First-principles data

Task: estimate the G₀W₀@HSE06 result for MgMo2O4 (Fd-3m).
Answer: least direct gap within one spin by G0W0 from HSE06 3.13 eV, splitting of the conduction edge between the spins by G0W0 from HSE06 0.00 eV, band gap by G0W0 from HSE06 3.13 eV and splitting of the valence edge between the spins by G0W0 from HSE06 0.00 eV